compound & space group & functional & electron drift mobility in the photodiode [cm²/Vs] & μp in the photodiode [cm²/Vs] \\
\hline
K₂Sn₂O₃ & Pmmn & AMSET (on r²SCAN's bands) & 59.2 & 138.8 \\